Calculated properties

LaB6 on SiGe(110); r2SCAN with HSE06 band edges (remark: this method failed its lab check); Schottky barrier to the conduction band: 0.57 eV; Schottky barrier to the valence band: 0.46 eV
monoclinic PuInTl2Cl6 (P2_1/c, No. 14); r2SCAN+U; formation energy: -1.6 eV per atom
strontium hexaferrite (SrFe12O19); r2SCAN+U; net magnetization: 0.67 T [observed: saturation magnetisation = 0.48 T (298 K)]
monoclinic Cd3Te2Se (Cc, No. 9); G0W0@r2SCAN; calculated electronic energy gap Eg in the G0W0 approximation: 1.66 eV
monoclinic InAuS (P2_1/c, No. 14), Sn-on-In substitution (SnIn), defect formation energy minimized over growth conditions; r2SCAN with HSE06 band edges; E_form (EF at midgap): 0.03 eV
cubic Cu3TaSe4(110)/stannite Cu2CdSnTe4(101) junction; r2SCAN+rVV10; shortest film–substrate distance: 2.43 Å
monoclinic Pd4Y3La (Pm, No. 6); r2SCAN meta-GGA; imaginary dielectric function ε2 (interband only) at 0.5 eV: 62; imaginary dielectric function ε2 (interband only) at 0.75 eV: 46; imaginary dielectric function ε2 (interband only) at 1 eV: 34; imaginary dielectric function ε2 (interband only) at 1.25 eV: 24; imaginary dielectric function ε2 (interband only) at 1.5 eV: 18; imaginary dielectric function ε2 (interband only) at 2 eV: 16
triclinic K2Pu3O14Te2 (P-1, No. 2); r2SCAN+U; absolute difference between majority- and minority-spin VBM energies: 0.31 eV; energy separation between the spin-up and spin-down conduction band minima: 0.40 eV
orthorhombic Bi4Rh3Ba2 (Fmmm, No. 69); r2SCAN+rVV10; net magnetization: 0.038 T; spin polarisation at the Fermi level: 45 %
orthorhombic InAu5Sr12 (Immm, No. 71); r2SCAN meta-GGA; average Bader volume per Sr atom: 28.9 Å^3; average Bader volume per Au atom: 47.1 Å^3; average Bader volume per In atom: 74.1 Å^3
Cs2V4O9 (P42/m), at 600 K; r2SCAN+U; third-order anharmonic force in classically sampled thermal configurations as a percent of the harmonic force: 23; percent of heat-carrying phonon scattering due to four-phonon processes: 24; percentage of lattice thermal conductivity from wave-like tunnelling: 40
Pt5In3 (Cmmm); r2SCAN meta-GGA; imaginary dielectric function ε2 (interband only) at 0.5 eV: 25; imaginary dielectric function ε2 (interband only) at 0.75 eV: 26; imaginary dielectric function ε2 (interband only) at 1 eV: 33; imaginary dielectric function ε2 (interband only) at 1.25 eV: 31; imaginary dielectric function ε2 (interband only) at 1.5 eV: 27; imaginary dielectric function ε2 (interband only) at 2 eV: 26
orthorhombic InSc3Y2N6 (Pmm2, No. 25), neutral missing Y atom (VY) (site 1 of 2), 24-site supercell; r2SCAN meta-GGA (remark: doubtful: the moment doesn't fit the electron count, so bands are partly filled on this k-mesh); net spin magnetization integrated over the cell: 2.746 Bohr magnetons; maximum spin magnetic moment on a single atom: 0.330 Bohr magnetons
tetragonal NbRuSr2O6 (I4_122, No. 98); r2SCAN meta-GGA; E_hull (compound itself excluded from the hull): 23 meV per atom; D(EF): 0.16 per eV per atom
monoclinic Ga3Mn4Y2C3 (C2, No. 5); r2SCAN meta-GGA; formation energy: -0.4 eV per atom
hexagonal CoHf2As2 (P6_3/mmc, No. 194); r2SCAN meta-GGA; average interband ε₂ between 800 and 2500 nm: 29
γ-TCP; HSE06 hybrid DFT; calculated bandgap energy: 7.5 eV
tetradymite-type Sb2Te2Se; r2SCAN meta-GGA; vL: 2.62 km s⁻¹; shear sound velocity: 1.55 km s⁻¹; Debye temperature TD: 146 K
cubic GaRhRuMn (F-43m, No. 216); r2SCAN meta-GGA; magnetization M: 0.0 Bohr magnetons per atom
orthorhombic CuSmTeS (Pbca, No. 61); r2SCAN meta-GGA; formation energy: -1.4 eV per atom
tetragonal AlAu3Cu4 (P4/mmm, No. 123); r2SCAN meta-GGA; modulus of rigidity (G): 39 GPa; Young's modulus of elasticity: 108 GPa
B2Hf2O7 gate dielectric on GaN; r2SCAN with hybrid band edges (remark: a learned potential made the glass; this method failed a lab check: barrier for electrons); electron injection barrier: 2.795 eV
trigonal Bi2LaLi2Ag (P-3m1, No. 164); optB86b-vdW; lowest zone-centre optic mode frequency (negative when imaginary): 38.80 cm-1
monoclinic CuPO4 (C2/c, No. 15); r2SCAN+U; bulk modulus B0: 38 GPa